With MACE-MPA-0 (machine-learned potential), we obtain for LaCuZn2 (R3m) a unit cell volume (hexagonal axes, 12 atoms) of 247.6 Å³.